Simulation summary

With PET-OMAD-S (machine-learned potential), we obtain for Sc3Se2S2 [C2/m] a cell volume (14 atoms) of 285.9 Å³. Calculations on PbMn7 [Fm-3m] with DFT-PBEsol (remark: doubtful) yield a unit cell volume (Z = 4) of 402.7 Å³.